DFT results

When Zr3Ge3N8 in #5 is calculated with r2SCAN meta-GGA, the unit-cell volume is 357.8 Å³ and the number of atoms in the cell is 28.

We ran r2SCAN meta-GGA on Pd2GeSb in #14 and found that its unit-cell volume (Z = 4) is 295.2 Å³.

We ran r2SCAN meta-GGA on B19 VPt in Pmma and found that its unit-cell volume is 56.63 Å³, its number of formula units Z is 2 and its volume per atom is 14.16 Å³.

We ran r2SCAN meta-GGA on NiAs-type chromium(II) telluride and found that its unit-cell volume is 95.11 Å³, its number of formula units Z is 2 and its volume per atom is 23.78 Å³.

We ran DFT-LDA on SnFe7 in #139 and found that its unit-cell volume is 183.7 Å³, its number of atoms in the cell is 16 and its volume per atom is 11.48 Å³.

We ran PET-OMAD-S (machine-learned potential) on Ba2ScZrO6 in Fm-3m and found that its unit-cell volume is 579.8 Å³, its number of formula units Z is 4 and its volume per atom is 14.49 Å³.

When NbNi3 in P63/mmc is calculated with SevenNet-l3i5 (machine-learned potential), the unit-cell volume (8 atoms) is 98.89 Å³.

When CdK4As2 in #166 is calculated with DFT (PBEsol), the unit-cell volume (hexagonal axes, Z = 3) is 787.8 Å³.

When Sn4GaZnMn6 in #191 is calculated with DFT (PBEsol), the unit-cell volume is 207.4 Å³ and the number of formula units Z is 1.

We ran r²SCAN+SOC on WV3Si2 in #42 and found that its unit-cell volume (Z = 4) is 322.8 Å³ and its volume per atom is 13.45 Å³.

When Ru2CaSrSiGe in #99 is calculated with DFT (PBEsol), the unit-cell volume is 126.4 Å³ and the number of atoms in the cell is 6.

When ZnRbCsTe in #216 is calculated with PET-OMat-S (machine-learned potential), the unit-cell volume is 704.2 Å³ and the number of atoms in the cell is 16.

We ran r²SCAN+rVV10 on Bi2Sr4O in #107 and found that its unit-cell volume (Z = 2) is 437.2 Å³ and its volume per atom is 31.23 Å³.

When SnRuY in #62 is calculated with r2SCAN meta-GGA, the unit-cell volume (Z = 4) is 253.0 Å³.

We ran r2SCAN meta-GGA on CrTb2N4 in #11 and found that its unit-cell volume (Z = 2) is 187.5 Å³.

When ZrS3 in P21/m is calculated with r²SCAN+D3(BJ), the unit-cell volume is 166.2 Å³ and the number of formula units Z is 2.

When Zn2BaLi6 in #166 is calculated with r2SCAN meta-GGA, the unit-cell volume (hexagonal axes) is 621.3 Å³ and the number of formula units Z is 3.

When Au5Ag2K2Rb in #65 is calculated with r2SCAN meta-GGA, the unit-cell volume (20 atoms) is 546.2 Å³.

We ran DFT-LDA on AlAu in #198 and found that its unit-cell volume (8 atoms) is 128.5 Å³.

We ran rev-vdW-DF2 on Zr2TaC3 in P-3m1 and found that its unit-cell volume (6 atoms) is 73.99 Å³.

We ran SevenNet-0 (machine-learned potential) on CdPb2STe2 in #139 and found that its unit-cell volume (Z = 2) is 385.6 Å³.

When Ti3AlO6 in #9 is calculated with r2SCAN meta-GGA, the unit-cell volume (Z = 8) is 808.8 Å³ and the volume per atom is 10.11 Å³.

We ran r²SCAN+U+rVV10 on V8O7F2 in #166 and found that its unit-cell volume (hexagonal axes, 51 atoms) is 525.8 Å³.

We ran DFT (PBEsol) on TiNiSi in F-43m and found that its unit-cell volume (12 atoms) is 167.9 Å³ and its volume per atom is 13.99 Å³.

When AgPt2Pd2Eu in #44 is calculated with SevenNet-0 (machine-learned potential), the unit-cell volume is 222.9 Å³, the number of atoms in the cell is 12 and the volume per atom is 18.58 Å³.

We ran r2SCAN meta-GGA on 2H-MoSe2 in P63/mmc and found that its unit-cell volume (Z = 2) is 130.3 Å³ and its volume per atom is 21.71 Å³.

We ran r2SCAN meta-GGA on NbU2 in #191 and found that its unit-cell volume (Z = 1) is 57.07 Å³.

When Ge3SnTi2O9 in #123 is calculated with DFT (PBE), the unit-cell volume (15 atoms) is 183.8 Å³.

When FrPb2Ta3O10 in Amm2 is calculated with r2SCAN meta-GGA, the unit-cell volume is 491.2 Å³, the number of atoms in the cell is 32 and the volume per atom is 15.35 Å³.

We ran PET-OMat-S (machine-learned potential) on CdMg2CaN2I2 in #35 and found that its unit-cell volume (16 atoms) is 406.7 Å³.

When SnInRh2 in #123 is calculated with DFT (PBEsol), the unit-cell volume is 65.83 Å³ and the number of atoms in the cell is 4.

When FeSi-type cobalt monosilicide is calculated with SevenNet-l3i5 (machine-learned potential), the unit-cell volume is 87.01 Å³ and the number of atoms in the cell is 8.